Computed values

## La2Ni4AgSn3 [#115]
r²SCAN results
formation energy per atom: -0.46 eV per atom

## KMgCl3 [P4/mbm], holes
HSE06 with spin–orbit coupling results
Seebeck coefficient at 600 K and a carrier concentration of 1e+18 cm⁻³: 750 uV/K
Seebeck coefficient at 600 K and a carrier concentration of 1e+19 cm⁻³: 551 uV/K
Seebeck coefficient at 600 K and a carrier concentration of 1e+20 cm⁻³: 354 uV/K
Seebeck coefficient at 600 K and a carrier concentration of 1e+21 cm⁻³: 166 uV/K

## Ga4PAs2Sb [#111]
r²SCAN results
electron effective mass: 0.06 m₀

## Al3BN2P2 [P3m1], (11-20) surface, 6.6 Å film
r²SCAN results
conduction band minimum below the vacuum level: 3.32 eV

## MnGa2Se4 [#121], calculated at 300 K
r²SCAN results
lattice contribution to the thermal conductivity parallel to a: 10 W m⁻¹ K⁻¹
phonon thermal conductivity along b: 10 W m⁻¹ K⁻¹
lattice thermal conductivity along the c axis: 5.9 W m⁻¹ K⁻¹

## UCu4Au [#216]
r²SCAN results
R(450 nm): 54 %
R(550 nm): 53 %
R(633 nm): 47 %
R(650 nm): 46 %

## TiO2 [#62]
r²SCAN results
modulus of rigidity: 23.3 GPa
elastic modulus: 54.0 GPa
negative ratio of transverse to axial strain: 0.16
mass per unit volume: 2.69 g/cm3
bulk modulus B: 15.0 GPa
A^U: 6.7
lab value: TiO2 (rutile, P42/mnm): shear modulus 115 GPa (isotropic average), Poisson's ratio 0.28, density 4.3 g/cm³ (specific gravity), bulk modulus 222 GPa (isothermal, K' fixed at 4, high-pressure compression); TiO2 (tetragonal): Young's modulus 280 GPa

## FeNi5Cu2 [#139]
r²SCAN results
formation energy per atom: -0.03 eV per atom

## In6Sn8S19 [#1]
HSE06 results
theoretical direct gap Eg^dir: 1.00 eV
theoretical band gap with SOC: 0.95 eV
theoretical SOC-corrected minimum direct gap: 1.00 eV

## cubic K2SiF6(3 3 1) surface [#225], outermost layer 2 F, subsurface KF
r²SCAN results
height of occupied surface states above the valence-band maximum (VBM): 0.42 eV
directionally averaged tensile surface stress: 0.1 N/m

## FePt6Pd [#123]
PBEsol+DMFT results
long-time d-shell moment in the paramagnet (maximum over sites): 2.932 μ_B
largest unscreened (instantaneous) d-shell local moment: 3.076 μ_B

## AlGeP [#156], C atom occupying a P lattice site, defect on 1c at 2/3, 1/3, 0.41, in the growth limit where it forms most readily
r²SCAN with HSE06 band edges results
formation energy for EF in the middle of the band gap: 0.89 eV